Computed values

1. GaAl3N4 in P-3m1: HSE06 ΔEf -0.87 eV/atom